Computed values

| crystal | space group | functional | remark | result |
|---|---|---|---|---|
| PbAl3Ca8Ba4 | Cm, no. 8 | GGA-PBEsol | - | unit cell volume (32 atoms) 1226 Å³ |
| Sc5YN6 | C2/m | MACE-MPA-0 (machine-learned potential) | - | cell volume 290.8 Å³; number of formula units Z 2 |
| Al2CsF7 | R-3m, no. 166 | GGA-PBE | - | unit cell volume (hexagonal axes) 1050 Å³; number of atoms in the cell 30; volume per atom 34.99 Å³ |
| GaAuS2 | Ibam, no. 72 | rev-vdW-DF2 | - | volume of the conventional unit cell (Z = 4) 347.2 Å³; volume per atom 21.70 Å³ |
| Hg6Cs2S7 | P4_2nm, no. 102 | rVV10 | - | cell volume (Z = 2) 859.5 Å³ |
| OsThH6 | R-3m, no. 166 | MACE-MPA-0 (machine-learned potential) | - | unit cell volume (hexagonal axes) 209.2 Å³; number of atoms in the cell 24 |
| RhIrMoW | Pmmm, no. 47 | HSE | - | conventional cell volume (Z = 1) 57.90 Å³ |
| CaPt2Zn2 | I4/mmm | r²SCAN | - | conventional cell volume (Z = 2) 185.9 Å³; volume per atom 18.59 Å³ |
| Mo3TaN4 | P2/m, no. 10 | GGA-PBE | - | volume of the conventional unit cell (8 atoms) 82.27 Å³ |
| MoW6Al | C2/m | HSE | - | cell volume V (16 atoms) 249.6 Å³ |
| filled skutterudite Ru4LaP12 | - | vdW-DF2 | - | cell volume V 583.4 Å³; number of atoms in the cell 34 |
| GaInCu2Se4 | I-4, no. 82 | LDA | - | conventional cell volume (16 atoms) 357.7 Å³; volume per atom 22.36 Å³ |
| ZnKAs | P6_3mc, no. 186 | PET-OMat-S (machine-learned potential) | - | cell volume 180.0 Å³; number of formula units Z 2 |
| Ni7O8 | Fm-3m | r2SCAN+U | - | volume of the conventional unit cell (Z = 4) 571.2 Å³ |
| wilkmanite (Ni3Se4) | C2/m, no. 12 | HSE12s | - | unit-cell volume 234.0 Å³; number of formula units Z 2 |
| antifluorite Li2Se | - | PBE+D3 | - | volume of the conventional unit cell 205.9 Å³; number of formula units Z 4; volume per atom 17.16 Å³ |
| ZrHf5N8 | I-4, no. 82 | GGA-PBE | - | cell volume V (28 atoms) 439.0 Å³; volume per atom 15.68 Å³ |
| MnWCaP2 | I-4m2, no. 119 | r²SCAN | doubtful: it relaxed to a cell whose proportions differ from the given one's by over 8% | cell volume V (10 atoms) 178.3 Å³; volume per atom 17.83 Å³ |
| InTi2 | P6_3/mmc, no. 194 | HISS | - | unit-cell volume (6 atoms) 108.4 Å³ |
| FeK2GeTe4 | I-42m, no. 121 | r2SCAN+rVV10 | - | unit-cell volume 507.1 Å³; number of formula units Z 2; volume per atom 31.69 Å³ |
| Zr | Fm-3m | EAM (force field) | - | unit-cell volume (4 atoms) 93.06 Å³ |
| BeLiNaGeSe4 | I-4, no. 82 | HSE03 | - | unit cell volume 370.8 Å³; number of atoms in the cell 16 |
| ZnTl3AsSe4 | P1 | PET-MAD-S 1.6+D3(BJ) (machine-learned potential) | - | volume of the unit cell 254.7 Å³; number of atoms in the cell 9; volume per atom 28.29 Å³ |
| Pd8Fe2Nb | C2/m, no. 12 | GGA-PBEsol | - | conventional cell volume 314.4 Å³; number of atoms in the cell 22 |
| LiSbS2 | Pnma, no. 62 | r²SCAN | - | unit cell volume 358.7 Å³; number of formula units Z 4; volume per atom 22.42 Å³ |
| chalcopyrite InCuSe2 | - | GGA-PBEsol | - | unit cell volume 385.1 Å³; number of formula units Z 4 |
| Sn2InYb2 | Cmmm, no. 65 | r²SCAN | - | cell volume 515.4 Å³; number of formula units Z 4 |
| orthorhombic CrAg2O4 | - | revPBE+D3 | D3 may have made this false | unit cell volume (Z = 4) 390.6 Å³ |
| Ag3Pd4 | Immm, no. 71 | OFR2 | - | cell volume V 216.4 Å³; number of formula units Z 2 |
| Ni3Ti2 | Cmcm, no. 63 | r²SCAN | - | cell volume (20 atoms) 252.1 Å³ |
| Bi2PtZr6 | P-62m, no. 189 | r²SCAN | - | conventional cell volume (9 atoms) 205.0 Å³ |
| Ni9Fe2Mn | P-3m1, no. 164 | MEAM (force field) | - | unit cell volume (Z = 1) 135.1 Å³ |